Calculations on La2MgNiO6 (C2/m) with r2SCAN+U yield a mean Bader effective charge Q$_{B}$ of La of 2.15 e, a mean Bader effective charge Q$_{B}$ of Mg of 1.75 e, a mean Bader effective charge Q$_{B}$ of Ni of 1.56 e and a mean Bader effective charge Q$_{B}$ of O of -1.27 e.
Calculations on hole-type charge carriers in ThRb$_{2}$F$_{6}$ (P$\bar{6}$2m, No. 189) with r2SCAN with spin–orbit coupling (remark: The holes are so heavy that they may hop rather than move in bands, which the calculation assumes) yield a thermoelectric power at 900 K and a carrier density of 1e+18 cm⁻³ of 904 μV K⁻¹, a thermoelectric power at 900 K and a carrier density of 1e+19 cm⁻³ of 706 μV K⁻¹, a thermoelectric power at 900 K and a carrier density of 1e+20 cm⁻³ of 508 μV K⁻¹ and a thermoelectric power at 900 K and a carrier density of 1e+21 cm⁻³ of 310 μV K⁻¹.
With r2SCAN, we obtain for tetragonal neodymium nickel arsenide NdNi2As2 (#139) a R at λ = 450 nm of 40 %, a R at λ = 550 nm of 48 %, a R at λ = 633 nm of 56 % and a R at λ = 650 nm of 56 %.
With r2SCAN, we obtain for PdEuGe (P2$_{1}$/c, No. 14) a 5d-projected local density of states at the Fermi level per eV per europium atom of 0.29, a 4f-projected local density of states at the Fermi level per eV per europium atom of 0.57, a 4d-projected local density of states at the Fermi level per eV per palladium atom of 0.18, a 4s-projected local density of states at the Fermi level per eV per germanium atom of 0.028 and a 4p-projected local density of states at the Fermi level per eV per germanium atom of 0.35.
With r2SCAN, we obtain for Al$_{2}$Pd$_{3}$Y (P6/mmm, No. 191) a bare conduction-electron plasma energy E$_{p}$ of 5.62 eV, a minimum unscreened plasma energy over polarizations of 3.99 eV, a lowest volume plasmon energy E$_{p}$ of 3.19 eV, an above-plasmon transparency window width of 0.00 eV, a localised surface plasmon Q factor (−ε$_{1}$/ε$_{2}$) for 633 nm light of 0.57 and a solar energy absorption of an opaque layer of 37 %.
With r2SCAN, we obtain for Sn-119 Moessbauer spectrometry of SnDyLi (P6$_{3}$mc, No. 186) a mean isomer shift δ with respect to CaSnO$_{3}$ or SnO$_{2}$ of 1.74 mm/s.
With r2SCAN+rVV10 shifted to the HSE06 gap, we obtain for NaClO2·3H2O (P-1) a direct-transition absorption onset at α = 1 × 10⁴ cm⁻¹ of 5.36 eV, a calculated absorption threshold measured from the band-gap energy of 0.47 eV, a direct-transition absorption onset at α = 10 × 10⁴ cm⁻¹ of 7.30 eV, a coefficient of direct absorption for 589 nm light of 0.00 per μm and a photovoltaic efficiency limit of a 0.5 μm film from direct optical transitions of 0.0 %.
With r2SCAN+rVV10, we obtain for a film of InBi(001) (P4/nmm) on RuO$_{2}$(110) (P4$_{2}$/mnm) a work of separation (WoS) of 1.21 J m-2, a shortest nearest-neighbor distance across the interface of 2.07 Å and a Φ(InBi) − Φ(RuO$_{2}$) of -0.96 eV.
Calculations on the (001) surface of PrMn2Si2 (I4/mmm) (ending in Pr over Si) with r2SCAN yield a workfunction of 2.51 eV.
Calculations on KRbTiF4Cl2 (Cm) with mBEEF yield a heat of formation of -3.02 eV per atom.
With PBEsol, we obtain for Hg$_{2}$Cd$_{3}$SeTe$_{4}$ (R3m, No. 160) a heat of formation of -0.31 eV per atom.
With r2SCAN, we obtain for Co5Ni (Amm2) a stiffness matrix element C$_{11}$ of 426 GPa, a stiffness matrix element C$_{12}$ of 123 GPa, a stiffness matrix element C$_{13}$ of 136 GPa, a stiffness matrix element C$_{22}$ of 373 GPa, a stiffness matrix element C$_{23}$ of 191 GPa and a stiffness matrix element C$_{33}$ of 343 GPa.
With r2SCAN, we obtain for MnScBr$_{5}$ (C2/c, No. 15) an atomic volume of 33.0 Å3/atom.
With r2SCAN+U+rVV10, we obtain for CoF$_{2}$·2H$_{2}$O (P$\bar{1}$, No. 2) a magnetization M of 0.00 μ_B/atom.
Calculations on the HfO$_{2}$/Zr$_{3}$Cr interface with r2SCAN with HSE06 band edges (remark: a learned potential made the glass; doubtful) yield an E$_{F}$ − E$_{v}$ at the interface of 4.41 eV.
With r2SCAN shifted to the HSE06 gap, we obtain for TlHCO2 (Pnna) a refractive index n$_{a}$ at 589 nm of 1.90, a refractive index for 589 nm light polarised parallel to the b-axis of 1.85 and a refractive index along the c axis at 589 nm of 1.92.